Simulation summary

[r²SCAN] rhombohedral Ba4 Mn3 O12 Sc1 (space group R-3m), (10-11) slab, outermost layer Ba, subsurface O and, on the other side, outermost layer Sc, subsurface Ba: mean surface energy γ = 1.09 J/m², mean tensile surface stress τ (in-plane average) = 0.1 N/m
[r2SCAN+U] ZnNiP4O12 (space group C2/c), (001) surface, ending in O over O and O and, on the other side, ending in 2 O over O: mean surface energy γ = 0.88 J/m², occupied surface-state energy relative to the VBM = 0.93 eV, E_CBM − E_SS (lowest unoccupied surface state) = 0.93 eV, mean tensile surface stress τ (in-plane average) = -0.1 N/m
[r²SCAN] tetragonal Cu1 Si2 Ti1 (space group P4/nmm), (001) slab, outermost layer 2 Cu, subsurface Si and, on the other side, outermost layer Si, subsurface Ti: mean surface energy γ = 1.98 J/m², mean tensile surface stress τ (in-plane average) = 2.1 N/m
[r²SCAN] monoclinic Ge2 Hf1 O7 Sr1 (space group C2), (11-1) slab, outermost layer O, subsurface O, Ge (out of GeO) and Sr and, on the other side, outermost layer O (out of GeO), subsurface GeO: mean surface energy γ = 1.40 J/m², mean tensile surface stress τ (in-plane average) = 3.0 N/m
[r²SCAN] tetragonal ordered Ba0.5Sr0.5TiO3 (space group P4/mmm), (001) slab, outermost layer BaO, subsurface TiO2 and, on the other side, outermost layer TiO2, subsurface SrO: mean surface energy γ = 1.11 J/m², occupied surface-state energy relative to the VBM = 1.03 eV, mean tensile surface stress τ (in-plane average) = 2.4 N/m
[r²SCAN] tetragonal Ir1 Rh3 Sb4 Sr2 (space group P-4m2), (101) slab, outermost layer 2 Sr, subsurface IrSb and, on the other side, outermost layer RhSb, subsurface RhSb and RhSb: mean surface energy γ = 0.88 J/m², mean tensile surface stress τ (in-plane average) = 1.1 N/m
[r²SCAN] L21 Ni2MnIn, (111) slab, outermost layer Mn, subsurface Ni and, on the other side, outermost layer Ni, subsurface In: mean surface energy γ = 1.74 J/m², mean tensile surface stress τ (in-plane average) = 0.8 N/m
[r²SCAN] Mn3Co (space group I4/mmm), (001) surface, ending in 2 Mn over Mn and, on the other side, ending in Mn over Co: mean surface energy γ = 1.92 J/m², mean tensile surface stress τ (in-plane average) = 1.8 N/m
[r2SCAN+rVV10] monoclinic La6 S3 Se2 Si1 (space group C2/m), (001) slab, outermost layer La, subsurface Se and, on the other side, outermost layer S, subsurface La and Se: mean surface energy γ = 1.26 J/m², mean tensile surface stress τ (in-plane average) = 0.3 N/m
[r2SCAN+rVV10] triclinic Ga1 In1 Se3 Te1 Zn1 (space group P1), (001) slab, outermost layer a half layer of Te, subsurface Ga and, on the other side, outermost layer a half layer of Te, subsurface Se: mean surface energy γ = 0.87 J/m², mean tensile surface stress τ (in-plane average) = 0.6 N/m
[r²SCAN] UMn2 (space group Fd-3m), (110) surface, ending in UMn over Mn and, on the other side, ending in Mn over UMn: mean surface energy γ = 1.72 J/m², mean tensile surface stress τ (in-plane average) = 0.6 N/m
[r²SCAN] rhombohedral Ge5 Rh9 Y4 (space group R-3m), (10-11) slab, outermost layer Y, subsurface Rh, Y and Rh and, on the other side, outermost layer Rh, subsurface Y: mean surface energy γ = 1.82 J/m², mean tensile surface stress τ (in-plane average) = 1.1 N/m